Calculated properties

Task: estimate the r²SCAN result for YNiSn in P-62m, no. 189.
Answer: unit-cell volume 178.7 Å³, number of atoms in the cell 9 and volume per atom 19.86 Å³

Q: What does r2SCAN+D3(BJ)-ATM give for CdIn₄P₄Se in R3m, no. 160?
A: The cell volume (hexagonal axes) is 780.8 Å³ and the number of atoms in the cell is 30.